Computed values

Formula  Space group  System  Theory  Remark  Result
β-WO3  Pbcn  self-trapped hole (STH)  DFT (r2SCAN)  -  polaron binding energy 0.33 eV; level energy relative to the VBM (E − E_VBM) 0.91 eV; lattice distortion energy 0.58 eV
CaCu2S2  P-3m1  self-trapped electron  DFT (r2SCAN)  no self-trapped carrier was found  polaron binding energy 0.00 eV